Calculated properties

According to HSE06, an Al_Mg center in Ga2MgBa2P4 (space group C2/m) has a transition level above valence band (+1/0) of 0.90 eV and a transition level below conduction band (+1/0) of 0.01 eV.
At the HSE06 level, La vacancy in Ba2LaTaO6 (space group P21/c) shows a transition level above valence band (+3/+2) of 1.19 eV, a transition level below conduction band (+3/+2) of 3.90 eV, a transition level above valence band (0/-3) of 1.36 eV and a transition level below conduction band (0/-3) of 3.73 eV.
At the r2SCAN with HSE06 band edges level, an O_F center in CuBaSeF (space group P4/nmm) shows a transition level above valence band (0/-1) of 0.10 eV and a transition level below conduction band (0/-1) of 2.45 eV.
At the HSE06 level, Ho on Ag's site in K2AgAs3Se6 (space group P21/c) (remark: further charges may be stable; 4f levels left out) shows a transition level above valence band (+2/0) of 0.74 eV and a transition level below conduction band (+2/0) of 1.40 eV.
At the HSE06 level, interstitial F next to interstitial O in 4H-SiC (space group P63mc) shows a transition level above valence band (+1/-1) of 1.10 eV and a transition level below conduction band (+1/-1) of 2.04 eV.
At the HSE06 level, a Ni_Ta center in TaCoSr2O6 (space group Fm-3m) shows a transition level above valence band (-1/-2) of 0.92 eV, a transition level below conduction band (-1/-2) of 3.06 eV, a transition level above valence band (-2/-3) of 1.66 eV and a transition level below conduction band (-2/-3) of 2.32 eV.
At the r2SCAN with HSE06 band edges level, Br on S's site in AcSF (space group P4/nmm) (remark: Its formation energy is below zero at every Fermi level, so either the crystal takes up this defect in bulk, or a competing phase that would limit it isn't listed) shows a transition level above valence band (+1/0) of 2.89 eV and a transition level below conduction band (+1/0) of 0.02 eV.
At the r2SCAN with HSE06 band edges level, a S_F center in BaMgF4 (barium magnesium fluoride) (space group Cmc21) (crystallographic site 4a located at 0, 0.08, 0.55) (remark: further charges may be stable) shows a transition level above valence band (+3/+2) of 2.51 eV, a transition level below conduction band (+3/+2) of 6.81 eV, a transition level above valence band (+2/+1) of 2.85 eV, a transition level below conduction band (+2/+1) of 6.47 eV, a transition level above valence band (+1/0) of 3.05 eV and a transition level below conduction band (+1/0) of 6.26 eV.
At the r2SCAN with HSE06 band edges level, a V_Be center in Be2CdSe3 (space group Fdd2) (crystallographic site 8a located at 0, 0, 0.5) (remark: further charges may be stable) shows a transition level above valence band (-1/-2) of 1.14 eV and a transition level below conduction band (-1/-2) of 2.20 eV.
At the r2SCAN+rVV10 with HSE06 band edges level, a F_S center in ZrKCsS3 (space group C2/c) (atomic position 4e: 0, 0.79, 0.25) (remark: further charges may be stable) shows a transition level above valence band (+1/0) of 2.19 eV and a transition level below conduction band (+1/0) of 0.81 eV.
According to r2SCAN+rVV10 with HSE06 band edges, a H_i center in HgMg2Se3 (space group Cc) has a transition level above valence band (+1/-1) of 1.75 eV and a transition level below conduction band (+1/-1) of 0.45 eV.
At the r2SCAN+rVV10 with HSE06 band edges level, a Ba_Cs center in CdCsAsSe3 (space group P21/c) shows a transition level above valence band (+1/-1) of 1.53 eV and a transition level below conduction band (+1/-1) of 1.29 eV.
At the HSE06 level, a Si_P center in NaP15 (space group P-1) (atomic position 2i: 0.34, 0.69, 0.93) shows a transition level above valence band (+1/0) of 0.57 eV, a transition level below conduction band (+1/0) of 1.47 eV, a transition level above valence band (0/-1) of 0.94 eV and a transition level below conduction band (0/-1) of 1.10 eV.
At the r2SCAN with HSE06 band edges level, Se vacancy in SrCuSbOSe2 (space group P21/m) (site 2e at 0.12 0.25 0.86) (remark: further charges may be stable) shows a transition level above valence band (+2/0) of 0.92 eV and a transition level below conduction band (+2/0) of 0.94 eV.
At the r2SCAN with HSE06 band edges level, a Ni_Lu center in LuBiB2O6 (space group R-3) shows a transition level above valence band (+1/0) of 0.82 eV, a transition level below conduction band (+1/0) of 4.43 eV, a transition level above valence band (0/-1) of 1.16 eV, a transition level below conduction band (0/-1) of 4.08 eV, a transition level above valence band (-1/-3) of 4.36 eV and a transition level below conduction band (-1/-3) of 0.89 eV.
According to r2SCAN with HSE06 band edges, a H_i center in chalcopyrite CuBS2 has a transition level above valence band (+1/-1) of 1.15 eV and a transition level below conduction band (+1/-1) of 1.62 eV.
According to r2SCAN+rVV10 with HSE06 band edges, a Si_Al center in AlZn2AgTe4 (space group I-42m) (remark: further charges may be stable) has a transition level above valence band (+1/-1) of 1.51 eV and a transition level below conduction band (+1/-1) of 0.56 eV.
According to r2SCAN with HSE06 band edges, an Al_Hf center in scheelite-type hafnium germanate has a transition level above valence band (+3/+2) of 0.99 eV, a transition level below conduction band (+3/+2) of 5.23 eV, a transition level above valence band (0/-1) of 1.23 eV and a transition level below conduction band (0/-1) of 4.98 eV.
According to HSE06, Li on Ca's site in Ca3Ga2N4 (space group C2/c) (site 4e at 0 0.1 0.25) has a transition level above valence band (0/-1) of 0.03 eV and a transition level below conduction band (0/-1) of 3.15 eV.
At the HSE06 level, F on O's site in Sr4RhTaO8 (space group Cmmm) (site 4i at 0 0.16 0) shows a transition level above valence band (+1/0) of 2.24 eV, a transition level below conduction band (+1/0) of 1.26 eV, a transition level above valence band (0/-1) of 2.57 eV and a transition level below conduction band (0/-1) of 0.93 eV.
At the HSE06 level, a V_O center in pyrite-type tin dioxide (space group Pa-3) (remark: further charges may be stable) shows a transition level above valence band (+2/+1) of 2.54 eV, a transition level below conduction band (+2/+1) of 0.02 eV, a transition level above valence band (+1/0) of 2.57 eV and a transition level below conduction band (+1/0) of 0.00 eV.
At the HSE06 level, the Hf_Al-H_i associate in 2H-aluminum nitride (remark: at or just beyond a band edge in HSE06) shows a transition level above valence band (-1/-2) of 5.91 eV and a transition level below conduction band (-1/-2) of -0.31 eV.
At the HSE06 level, a P_Al center in AlGa3P4 (space group P-43m) shows a transition level above valence band (+2/+1) of 1.31 eV, a transition level below conduction band (+2/+1) of 0.98 eV, a transition level above valence band (+1/0) of 1.36 eV, a transition level below conduction band (+1/0) of 0.93 eV, a transition level above valence band (0/-1) of 2.23 eV and a transition level below conduction band (0/-1) of 0.06 eV.
According to r2SCAN with HSE06 band edges, interstitial Zn in ZnSeO3 (space group Pnma) (remark: further charges may be stable) has a transition level above valence band (+2/+1) of 2.73 eV, a transition level below conduction band (+2/+1) of 2.45 eV, a transition level above valence band (+1/0) of 3.26 eV and a transition level below conduction band (+1/0) of 1.92 eV.
At the HSE06 level, a V_Ge center in Ca4GeN4 (space group P21/c) shows a transition level above valence band (-1/-2) of 2.34 eV and a transition level below conduction band (-1/-2) of 0.12 eV.
According to r2SCAN with HSE06 band edges, interstitial H in ZrCuSiAs-type LaZnAsO (space group P4/nmm) has a transition level above valence band (+1/-1) of 0.82 eV and a transition level below conduction band (+1/-1) of 0.48 eV.
According to r2SCAN+rVV10 with HSE06 band edges, a F_S center in Mg3Se2S (space group Cc) has a transition level above valence band (+1/0) of 3.06 eV, a transition level below conduction band (+1/0) of 0.79 eV, a transition level above valence band (0/-1) of 3.51 eV and a transition level below conduction band (0/-1) of 0.34 eV.
According to PBE0, the Ti_Hf-Zr_Hf associate in o-hafnia (space group Pca21) has a transition level above valence band (+2/+1) of 0.78 eV, a transition level above valence band (+1/0) of 0.90 eV, a transition level above valence band (0/-1) of 4.10 eV and a transition level above valence band (-1/-2) of 5.58 eV.
According to r2SCAN with HSE06 band edges, Cl on O's site in Ta9VO25 (space group I-4) (site 8g at 0.06 0.43 0.49) has a transition level above valence band (+1/0) of 2.94 eV, a transition level below conduction band (+1/0) of 1.11 eV and a transition level above valence band (0/-1) of 3.69 eV.
At the r2SCAN+rVV10 with HSE06 band edges level, a Cr_Mg center in Mg2TeSe (space group Cm) (crystallographic site 2a located at 0.23, 0, 0.74) shows a transition level above valence band (+1/0) of 0.79 eV, a transition level below conduction band (+1/0) of 2.22 eV, a transition level above valence band (0/-1) of 2.09 eV and a transition level below conduction band (0/-1) of 0.92 eV.
According to HSE06, a V_P center in zinc-blende gallium phosphide (space group F-43m) (remark: further charges may be stable) has a transition level above valence band (-2/-3) of 2.17 eV and a transition level below conduction band (-2/-3) of 0.09 eV.
According to r2SCAN+rVV10 with HSE06 band edges, a P_Si center in Ba2SiSe4 (space group P21/m) (remark: further charges may be stable) has a transition level above valence band (+1/-1) of 1.76 eV and a transition level below conduction band (+1/-1) of 1.49 eV.